First-principles data

We ran DFT-r2SCAN on Na2Ca2(CO3)3 in Amm2 (at 300 K) and found that its thermal diffusivity of the lattice is 0.76 mm²/s and its isochoric heat capacity per unit volume is 2.27 MJ/(m³ K).